DFT results

Compound  Space group  Theory  Result
ZnCrAs2O7  P21/c  r2SCAN+U  shortest As–O bond length 1.65 Å; shortest Cr–O bond length 2.00 Å; shortest Zn–O bond length 2.03 Å
NbW2MoB4  Amm2, orthorhombic  r²SCAN  closest B–B contact distance 1.85 Å; shortest W–B bond length 2.32 Å; shortest Mo–B bond length 2.34 Å; shortest Nb–B bond length 2.35 Å
Mg3BiSb  P3m1, trigonal  r2SCAN+rVV10  shortest Mg–Sb bond length 2.84 Å; shortest Mg–Bi bond length 2.87 Å
zinc-blende boron phosphide  -  r²SCAN  shortest B–P bond length 1.96 Å